Computed values

Compound, Space group, Method, Unsigned quadrupole coupling constant (QCC) of Ca [MHz], Position of the highest-frequency peak in the calcium NQR spectrum [MHz], EFG V_zz (Al) [×10²¹ V/m²], η_Q(Al), Unsigned quadrupole coupling constant (QCC) of Al [MHz], Position of the highest-frequency peak in the aluminum NQR spectrum [MHz]
AlCaBa2Si2, "Ibam, No. 72", r²SCAN, 3.16, 0.676, 0.43, 0.76, 1.53, 0.421